DFT results

## NaPb2MnCl8 (P2/m)
r2SCAN+U+rVV10 results
unit cell volume: 325.1 Å³
number of formula units Z: 1